ScZrIr2 (C2/m) by HISS => unit-cell volume (8 atoms) 136.2 Å³
rhombohedral Zn3Hg2Se2Te3 (R3m, rhombohedral) by r2SCAN+D4 => unit-cell volume (hexagonal axes) 854.2 Å³, number of formula units Z 3, volume per atom 28.47 Å³
rhombohedral BSe (R-3m, rhombohedral) by MACE-MPA-0+D3(BJ) (machine-learned potential) (remark: doubtful: it relaxed to a cell whose proportions differ from the given one's by over 8%) => unit-cell volume (hexagonal axes, Z = 6) 218.1 Å³
PtICl (P-1) by r2SCAN+rVV10 => unit-cell volume (18 atoms) 515.5 Å³
triclinic Ti4Tl2O9 (P-1, triclinic) by r2SCAN+rVV10 => unit-cell volume (30 atoms) 411.9 Å³, volume per atom 13.73 Å³
YZrSn (I4/mmm) by PBEsol => unit-cell volume (12 atoms) 299.9 Å³
monoclinic BaCO3 (C2/m, monoclinic) by HISS+SOC => unit-cell volume (20 atoms) 312.4 Å³
K24Mg3HgI32 (Pm-3m) by r2SCAN+rVV10 => unit-cell volume 2662 Å³, number of formula units Z 1